crystal; symmetry; theory; result
caesium tin chloride (CsSnCl3); I4/mcm, #140; SCAN+rVV10; cell volume (20 atoms) 664.2 Å³
ZnIr2Ta; I4/mmm, #139; PBEsol; "cell volume 117.0 Å³; number of atoms in the cell 8"
NiZnGa4; P4/mcc; r2SCAN; "conventional cell volume 183.8 Å³; number of formula units Z 2; volume per atom 15.32 Å³"
TaSi2; I4/mmm; HSE06; "unit cell volume 86.90 Å³; number of formula units Z 2"
Yb5Pt3; P63/mcm; r2SCAN; unit cell volume (Z = 2) 377.1 Å³
Ca4Bi2O; I4/mmm; PBEsol; cell volume V (Z = 2) 361.3 Å³
ZnCd5S6; P31m; PBEsol; "volume of the unit cell (Z = 1) 285.4 Å³; volume per atom 23.78 Å³"
CaPd3Si2; C2/m; r2SCAN; "unit cell volume 604.4 Å³; number of atoms in the cell 36; volume per atom 16.79 Å³"
LuFeB3C; Pbam; PBE; "volume of the conventional unit cell (24 atoms) 210.2 Å³; volume per atom 8.760 Å³"
AgCS3; R-3c, #167; r2SCAN; conventional cell volume (hexagonal axes, 30 atoms) 573.3 Å³
B2 nickel monosilicide; Pm-3m, #221; PBE; cell volume V (2 atoms) 22.87 Å³
Ni2Mo; Fd-3m, #227; EAM (force field); "unit cell volume 307.1 Å³; number of formula units Z 8"
zinc(II) fluoride (ZnF2); Fm-3m, #225; PBEsol; "volume of the conventional unit cell 124.2 Å³; number of formula units Z 4"
RhCo5; P4/mmm; SevenNet-l3i5 (machine-learned potential); unit cell volume (6 atoms) 68.57 Å³
GaIrLi2; F-43m, #216; rSCAN; volume of the unit cell (16 atoms) 210.1 Å³
SbP; R3m; PBEsol+D3(BJ); "conventional cell volume (hexagonal axes) 127.1 Å³; number of formula units Z 3"
Al6O3N4; P63/mmc; r2SCAN; "cell volume 257.1 Å³; number of formula units Z 2"
CrCsS2O8; P-3, #147; PBEsol; "unit cell volume 177.6 Å³; number of atoms in the cell 12; volume per atom 14.80 Å³"
AuGeS; Amm2, #38; r2SCAN; "volume of the unit cell 130.9 Å³; number of atoms in the cell 6; volume per atom 21.81 Å³"
SnAgKCl6; P312, #149; r2SCAN; "unit cell volume 269.7 Å³; number of formula units Z 1"
MgLiNiIn; I-4m2; PBE; "volume of the unit cell 127.8 Å³; number of atoms in the cell 8"
TiHf5Ba6O18; Amm2, #38; r2SCAN; volume of the unit cell (60 atoms) 861.6 Å³
Ti2MoTe6; C2/m; r2SCAN+rVV10; unit-cell volume (18 atoms) 485.1 Å³
PbSrBr4; P4/nmm, #129; PET-MAD-S 1.6+D3(BJ) (machine-learned potential); unit-cell volume (12 atoms) 385.2 Å³
AgCu4In3; P3m1; r2SCAN; cell volume V (Z = 1) 137.4 Å³
Zn2Sc6CS; C2/m, #12; PET-MAD-S 1.6 (machine-learned potential); "conventional cell volume 383.7 Å³; number of formula units Z 2; volume per atom 19.18 Å³"
Sc2Pd2Pb; P4/mbm; MS0; "unit cell volume 194.1 Å³; number of atoms in the cell 10"
perovskite potassium trifluoronickelate; -; r2SCAN+U; "cell volume V 64.75 Å³; number of formula units Z 1"
InSc4YN6; P3m1, #156; PET-OMAD-S (machine-learned potential); unit-cell volume (Z = 1) 142.6 Å³
Tc7H; R-3, #148; r2SCAN; "conventional cell volume (hexagonal axes) 305.8 Å³; number of formula units Z 3; volume per atom 12.74 Å³"
cuprous azide (CuN3); I41/a, #88; r2SCAN+rVV10; "volume of the unit cell 364.2 Å³; number of formula units Z 8"
Ni2RuMo; I4/mmm, #139; PET-OMat-S (machine-learned potential); "unit cell volume 101.4 Å³; number of formula units Z 2"